First-principles data

When Hf4B2GeZn (P-6m2, no. 187) is calculated with r2SCAN meta-GGA, the E_f is -0.46 eV/atom.

We ran G0W0+BSE on gallium tantalate (Cmmm, no. 65) (uniaxial strain ε = +2% along [100]) and found that its EB of the lowest-lying direct exciton is 0.444 eV and its refractive index n at 589 nm with electron-hole interaction is 2.250.